When Rb2USCl5 (space group I4mm) is calculated with r²SCAN+U, the cell volume is 562.7 Å³ and the number of formula units Z is 2.